Simulation summary

GeS on CdI2 by HSE06 with r2SCAN's spin-orbit shift → calculated Eg(bottom layer) 3.12 eV, calculated Eg(top layer) 2.38 eV
Zr2InN (space group P63/mmc), (0001) surface, ending in Zr over N by r²SCAN → work function 4.49 eV